NiPt2Al6 (P-3m1), wavelength: 532, thickness: 10 | GGA-PBEsol | CIELAB b*: 27 | C* value in CIELAB colour space: 28 | integrated solar absorptance A_sol of an optically flat surface: 25 % | daylight transmittance at a film thickness of 10 nm: 53 % | hyperbolic bandwidth: 0.00 eV | reflectance difference between polarizations at 532 nm: 5 points